Calculated properties

Ti4VCo3 (Pmmm) by DFT (r2SCAN) => optical reflectivity R at 450 nm 55 %, optical reflectivity R at 550 nm 52 %, optical reflectivity R at 633 nm 51 %, optical reflectivity R at 650 nm 51 %
Ba2Cu2HfSe5 (C2/m), n-type conduction by HSE06 with spin–orbit coupling => S at carrier concentration 1e+18 cm⁻³ and T = 600 K -536 μV/K, S at carrier concentration 1e+19 cm⁻³ and T = 600 K -344 μV/K, S at carrier concentration 1e+20 cm⁻³ and T = 600 K -168 μV/K, S at carrier concentration 1e+21 cm⁻³ and T = 600 K -39 μV/K
La7AsCl12 (R-3) by r²SCAN+rVV10 => computed VBM–CBM gap 0.00 eV
Th6As2P3S (C2/m) by r²SCAN+rVV10 => Fermi-level density of states g(EF) in the presence of SOC 0.53 per eV per atom
Y2BeAlBO7 (P21) by hybrid DFT (HSE06) => computed min. direct gap 6.92 eV, computed SOC-corrected band gap 6.84 eV
Sc3ZrIr4 (R-3m) by DFT (r2SCAN) => Drude plasma energy ħΩ_p 4.93 eV, root-mean-square Fermi velocity 6.13 ×10⁵ m/s, ρ0 × λ 13.6 ×10⁻¹⁶ Ω m², lowest plasma frequency ωp 4.90 eV, plasma frequency along the direction where it is highest 4.95 eV, resistivity–mean free path product along the best axis 13.5 ×10⁻¹⁶ Ω m²
Ca3ZnMnO6 (R-3c) by r²SCAN+U => average Bader charge of Ca 1.58 e, average Bader charge of Zn 1.28 e, average Bader charge of Mn 1.94 e, average Bader charge of O -1.33 e
Y3AuS6 (P-1) by DFT (r2SCAN) => elastic constant C11 96.9 GPa, elastic constant C12 53.1 GPa, elastic constant C13 55.3 GPa, elastic constant C22 155 GPa, elastic constant C23 47.4 GPa, elastic constant C33 112 GPa
amorphous (Sn0.5Si0.3Ge0.2)O2 by r²SCAN+rVV10 (remark: a learned potential made the glass) => 300 K min. thermal conductivity (Cahill-Pohl) 0.89 W/mK, Cahill–Pohl κ_min in the high-temperature limit 0.99 W/mK, longitudinal acoustic velocity 4.77 km s⁻¹, transverse sound velocity vt 2.62 km s⁻¹
SnWO4 (Pnna), Sn 3d5/2 photoelectron line by hybrid DFT (HSE06) => binding energy below the valence band edge 482.19 eV
TiNb3Al4 (Pmn21) by DFT (r2SCAN) => Al–Al nearest-neighbor distance 2.56 angstrom, shortest Ti–Al bond length 2.60 angstrom, shortest Nb–Al bond length 2.71 angstrom
Mo2Ni3Si Laves phase by DFT (r2SCAN) => elastic constant C11 434 GPa, elastic constant C12 153 GPa, elastic constant C13 172 GPa, elastic constant C33 496 GPa, elastic constant C44 139 GPa